With r2SCAN meta-GGA, we obtain for BaErCuS3 (Cmcm) (at 600 K) a lattice thermal conductivity along the a axis within a single 100 nm grain of 1.6 W/mK, a phonon thermal conductivity in the b direction inside one 100 nm grain of 0.75 W/mK and a c-axis lattice thermal conductivity of a single 100 nm grain of 1.1 W/mK.